Calculated properties

Q: What does DFT-r2SCAN give for TaMnGaC (space group P-3m1)?
A: The DOS at the Fermi level (SOC included) is 0.38 per eV per atom.

Q: What does DFT-r2SCAN give for Rh₅Pt₂ (space group I4/mmm)?
A: The DOS at the Fermi level (SOC included) is 1.38 per eV per atom and the cohesive energy with SOC is 5.23 eV atom⁻¹.

Q: What does DFT-r2SCAN give for HfTiFe₂ (space group Cmcm)?
A: The DOS at the Fermi level (SOC included) is 0.18 per eV per atom and the cohesive energy with SOC is 5.12 eV atom⁻¹.

Q: What does DFT-r2SCAN give for CaAuGe (space group Imm2)?
A: The DOS at the Fermi level (SOC included) is 0.26 per eV per atom.

Q: What does DFT-r2SCAN give for Hf4IrPd (space group P4/mcc)?
A: The DOS at the Fermi level (SOC included) is 0.95 per eV per atom.

Task: estimate the r²SCAN+rVV10 result for PrAgSb₂ (space group P4/nmm).
Answer: DOS at the Fermi level (SOC included) 0.21 per eV per atom

Q: What does r²SCAN+rVV10 give for AgAu₂GeSe₄ (space group I222)?
A: The DOS at the Fermi level (SOC included) is 0.67 per eV per atom.

Task: estimate the DFT-r2SCAN result for YPt₄Al₃ (space group R-3m).
Answer: DOS at the Fermi level (SOC included) 0.23 per eV per atom and cohesive energy with SOC 5.58 eV atom⁻¹

Task: estimate the DFT-r2SCAN result for MgRuCuSn (space group F-43m).
Answer: DOS at the Fermi level (SOC included) 0.47 per eV per atom

Task: estimate the DFT-r2SCAN result for CoNi8Sn2S2 (space group I-4m2).
Answer: DOS at the Fermi level (SOC included) 0.49 per eV per atom

Q: What does DFT-r2SCAN give for TiIr4Zn2In (space group P4/mmm)?
A: The DOS at the Fermi level (SOC included) is 0.19 per eV per atom.

Task: estimate the DFT-r2SCAN result for CaMg₂Pt₂ (space group I4/mmm).
Answer: DOS at the Fermi level (SOC included) 0.36 per eV per atom and cohesive energy with SOC 3.97 eV atom⁻¹

Q: What does DFT-r2SCAN give for WRu₂Zn (space group Fm-3m)?
A: The DOS at the Fermi level (SOC included) is 0.12 per eV per atom and the cohesive energy with SOC is 5.49 eV atom⁻¹.

Q: What does DFT-r2SCAN give for HfZrCu₂Ge₄ (space group P4mm)?
A: The DOS at the Fermi level (SOC included) is 0.39 per eV per atom.

Task: estimate the DFT-r2SCAN result for CrRhIr₃ (space group Cm).
Answer: DOS at the Fermi level (SOC included) 0.85 per eV per atom and cohesive energy with SOC 5.72 eV atom⁻¹

Task: estimate the DFT-r2SCAN result for Pt9In2Sn (space group P4/mmm).
Answer: DOS at the Fermi level (SOC included) 0.47 per eV per atom

Q: What does DFT-r2SCAN give for TlNiO₃ (space group Pnma)?
A: The DOS at the Fermi level (SOC included) is 0.12 per eV per atom.

Task: estimate the DFT-r2SCAN result for Pa8ZrS17 (space group C2/m).
Answer: DOS at the Fermi level (SOC included) 0.78 per eV per atom

Task: estimate the DFT-r2SCAN result for Sr₃SbO₆ (space group R-3).
Answer: DOS at the Fermi level (SOC included) 0.51 per eV per atom

Task: estimate the DFT-r2SCAN result for Ni2IrCu2Zn2 (space group C2/m).
Answer: DOS at the Fermi level (SOC included) 0.49 per eV per atom and cohesive energy with SOC 3.84 eV atom⁻¹

Task: estimate the DFT-r2SCAN result for LaAu₂Ge₂ (space group P4/nmm).
Answer: DOS at the Fermi level (SOC included) 0.32 per eV per atom

Task: estimate the DFT-r2SCAN result for Mg₂PdPt (space group Fm-3m).
Answer: DOS at the Fermi level (SOC included) 0.33 per eV per atom

Task: estimate the DFT-r2SCAN result for TiPtP (space group P-62m).
Answer: DOS at the Fermi level (SOC included) 0.67 per eV per atom and cohesive energy with SOC 5.39 eV atom⁻¹

Task: estimate the DFT-r2SCAN result for Ag9Au4Zn11 (space group Cmmm).
Answer: DOS at the Fermi level (SOC included) 0.23 per eV per atom

Q: What does DFT-r2SCAN give for Sr₃Sn₂N₂ (space group I4/mmm)?
A: The DOS at the Fermi level (SOC included) is 0.32 per eV per atom.

Q: What does DFT-r2SCAN give for Ir₄Al (space group I4/m)?
A: The DOS at the Fermi level (SOC included) is 0.89 per eV per atom and the cohesive energy with SOC is 6.15 eV atom⁻¹.

Task: estimate the DFT-r2SCAN result for La₃Pt₈In (space group R3m).
Answer: DOS at the Fermi level (SOC included) 0.52 per eV per atom

Q: What does DFT-r2SCAN give for Pt2Ag4Au3 (space group P-1)?
A: The DOS at the Fermi level (SOC included) is 0.33 per eV per atom.

Task: estimate the DFT-r2SCAN result for Ti₄PtIn (space group C2/m).
Answer: DOS at the Fermi level (SOC included) 0.66 per eV per atom

Q: What does DFT-r2SCAN give for PdPtGe₂ (space group P2₁/m)?
A: The DOS at the Fermi level (SOC included) is 0.26 per eV per atom.

Task: estimate the DFT-r2SCAN result for Ba₃Sr₂Al₅Sn (space group P-6m2).
Answer: DOS at the Fermi level (SOC included) 0.32 per eV per atom

Q: What does r²SCAN+rVV10 give for Y₅ZrBi₆ (space group C2/m)?
A: The DOS at the Fermi level (SOC included) is 0.30 per eV per atom.